Calculated properties

Formula  Symmetry  Method  Result
Au2ZnGa  C2/c  DFT (r2SCAN)  mean Bader basin volume V_Bader of Au 22.1 Å³; mean Bader basin volume V_Bader of Zn 12.6 Å³; mean Bader basin volume V_Bader of Ga 13.7 Å³
trigonal AgCoScF6  P-31c  r²SCAN+U  mean Bader basin volume V_Bader of Ag 20.4 Å³; mean Bader basin volume V_Bader of Co 9.4 Å³; mean Bader basin volume V_Bader of Sc 8.2 Å³; mean Bader basin volume V_Bader of F 15.2 Å³
triclinic KHg(HF2)F4  P-1  DFT (r2SCAN)  mean Bader basin volume V_Bader of K 20.1 Å³; mean Bader basin volume V_Bader of Hg 14.5 Å³; mean Bader basin volume V_Bader of H 0.8 Å³; mean Bader basin volume V_Bader of F 15.6 Å³
rhombohedral YZr2Cu9  R-3m  DFT (r2SCAN)  mean Bader basin volume V_Bader of Y 15.0 Å³; mean Bader basin volume V_Bader of Zr 15.7 Å³; mean Bader basin volume V_Bader of Cu 14.5 Å³
orthorhombic CaCu2In3  Cmcm  DFT (r2SCAN)  mean Bader basin volume V_Bader of Ca 16.6 Å³; mean Bader basin volume V_Bader of Cu 17.3 Å³; mean Bader basin volume V_Bader of In 25.6 Å³
Sc3Rh4Si4  Immm  DFT (r2SCAN)  mean Bader basin volume V_Bader of Sc 10.6 Å³; mean Bader basin volume V_Bader of Rh 19.3 Å³; mean Bader basin volume V_Bader of Si 15.5 Å³
monoclinic CeGeOSe2  P2_1/m  DFT (r2SCAN)  mean Bader basin volume V_Bader of Ce 17.5 Å³; mean Bader basin volume V_Bader of Ge 17.2 Å³; mean Bader basin volume V_Bader of O 11.6 Å³; mean Bader basin volume V_Bader of Se 28.3 Å³
Mg4Sn5  I4/mmm  DFT (r2SCAN)  mean Bader basin volume V_Bader of Mg 12.9 Å³; mean Bader basin volume V_Bader of Sn 33.8 Å³
orthorhombic Gd3BiO4Br4  Amm2  r²SCAN+rVV10  mean Bader basin volume V_Bader of Gd 15.5 Å³; mean Bader basin volume V_Bader of Bi 19.1 Å³; mean Bader basin volume V_Bader of O 12.1 Å³; mean Bader basin volume V_Bader of Br 32.9 Å³
cubic PdAuZn2  Fm-3m  DFT (r2SCAN)  mean Bader basin volume V_Bader of Pd 16.9 Å³; mean Bader basin volume V_Bader of Au 19.6 Å³; mean Bader basin volume V_Bader of Zn 11.2 Å³
rhombohedral LiCr2AsO6  R3  r²SCAN+U  mean Bader basin volume V_Bader of Li 2.9 Å³; mean Bader basin volume V_Bader of Cr 7.8 Å³; mean Bader basin volume V_Bader of As 6.0 Å³; mean Bader basin volume V_Bader of O 11.8 Å³
tetragonal In2IrO6  P4_2/mnm  DFT (r2SCAN)  mean Bader basin volume V_Bader of In 11.8 Å³; mean Bader basin volume V_Bader of Ir 10.8 Å³; mean Bader basin volume V_Bader of O 12.7 Å³
orthorhombic Ti4TaB6  Cmmm  DFT (r2SCAN)  mean Bader basin volume V_Bader of Ti 9.7 Å³; mean Bader basin volume V_Bader of Ta 11.4 Å³; mean Bader basin volume V_Bader of B 10.2 Å³
Y4Mg3Bi  R-3m  DFT (r2SCAN)  mean Bader basin volume V_Bader of Y 22.5 Å³; mean Bader basin volume V_Bader of Mg 28.2 Å³; mean Bader basin volume V_Bader of Bi 45.3 Å³
triclinic C7H12O4  P-1  r²SCAN+rVV10  mean Bader basin volume V_Bader of C 7.4 Å³; mean Bader basin volume V_Bader of H 5.1 Å³; mean Bader basin volume V_Bader of O 17.2 Å³
orthorhombic ScZr5In2  Pbam  DFT (r2SCAN)  mean Bader basin volume V_Bader of Sc 13.4 Å³; mean Bader basin volume V_Bader of Zr 21.0 Å³; mean Bader basin volume V_Bader of In 29.9 Å³
C15H15BrO3  P21  r²SCAN+rVV10  mean Bader basin volume V_Bader of C 9.5 Å³; mean Bader basin volume V_Bader of H 6.6 Å³; mean Bader basin volume V_Bader of O 16.1 Å³; mean Bader basin volume V_Bader of Br 35.7 Å³
Mg3Ga7  C2/m  DFT (r2SCAN)  mean Bader basin volume V_Bader of Mg 6.4 Å³; mean Bader basin volume V_Bader of Ga 22.9 Å³
monoclinic Ba6BiSb2As  P2_1/c  r²SCAN+rVV10  mean Bader basin volume V_Bader of Ba 34.9 Å³; mean Bader basin volume V_Bader of Bi 64.5 Å³; mean Bader basin volume V_Bader of Sb 68.5 Å³; mean Bader basin volume V_Bader of As 49.7 Å³
Cu3Zn2Al  Cmmm  DFT (r2SCAN)  mean Bader basin volume V_Bader of Cu 14.3 Å³; mean Bader basin volume V_Bader of Zn 12.3 Å³; mean Bader basin volume V_Bader of Al 7.8 Å³
NpBeP  P63/mmc  DFT (r2SCAN)  mean Bader basin volume V_Bader of Np 21.3 Å³; mean Bader basin volume V_Bader of Be 4.2 Å³; mean Bader basin volume V_Bader of P 24.4 Å³
trigonal RbKZrBr6  P-31c  r²SCAN+rVV10  mean Bader basin volume V_Bader of Rb 29.4 Å³; mean Bader basin volume V_Bader of K 22.4 Å³; mean Bader basin volume V_Bader of Zr 12.7 Å³; mean Bader basin volume V_Bader of Br 42.8 Å³
tetragonal La2FeIr4P3  P-4m2  DFT (r2SCAN)  mean Bader basin volume V_Bader of La 18.9 Å³; mean Bader basin volume V_Bader of Fe 11.0 Å³; mean Bader basin volume V_Bader of Ir 19.4 Å³; mean Bader basin volume V_Bader of P 14.7 Å³
orthorhombic YRh5P2  Immm  DFT (r2SCAN)  mean Bader basin volume V_Bader of Y 14.6 Å³; mean Bader basin volume V_Bader of Rh 16.1 Å³; mean Bader basin volume V_Bader of P 13.0 Å³
tetragonal Zr3Ni2  P4/mbm  DFT (r2SCAN)  mean Bader basin volume V_Bader of Zr 16.7 Å³; mean Bader basin volume V_Bader of Ni 19.4 Å³
tetragonal Pd12ZnBi3  P4/mmm  DFT (r2SCAN)  mean Bader basin volume V_Bader of Pd 16.4 Å³; mean Bader basin volume V_Bader of Zn 11.7 Å³; mean Bader basin volume V_Bader of Bi 18.5 Å³
tetragonal Li2InAlTe4  I-4  r²SCAN+rVV10  mean Bader basin volume V_Bader of Li 4.0 Å³; mean Bader basin volume V_Bader of In 24.4 Å³; mean Bader basin volume V_Bader of Al 8.3 Å³; mean Bader basin volume V_Bader of Te 52.1 Å³
Na6Sr3P4S16  R3m  DFT (r2SCAN)  mean Bader basin volume V_Bader of Na 10.1 Å³; mean Bader basin volume V_Bader of Sr 19.1 Å³; mean Bader basin volume V_Bader of P 10.4 Å³; mean Bader basin volume V_Bader of S 32.0 Å³
monoclinic C12H14CaN8  P2_1/c  r²SCAN+rVV10  mean Bader basin volume V_Bader of Ca 12.6 Å³; mean Bader basin volume V_Bader of C 10.4 Å³; mean Bader basin volume V_Bader of N 15.7 Å³; mean Bader basin volume V_Bader of H 6.1 Å³
trigonal Y2ScN3  P-3m1  DFT (r2SCAN)  mean Bader basin volume V_Bader of Y 12.6 Å³; mean Bader basin volume V_Bader of Sc 9.3 Å³; mean Bader basin volume V_Bader of N 15.6 Å³
triclinic WNi6Pt2  P-1  DFT (r2SCAN)  mean Bader basin volume V_Bader of W 13.0 Å³; mean Bader basin volume V_Bader of Ni 10.6 Å³; mean Bader basin volume V_Bader of Pt 16.4 Å³
BaY3Ru  Pmma  DFT (r2SCAN)  mean Bader basin volume V_Bader of Ba 37.4 Å³; mean Bader basin volume V_Bader of Y 31.1 Å³; mean Bader basin volume V_Bader of Ru 38.3 Å³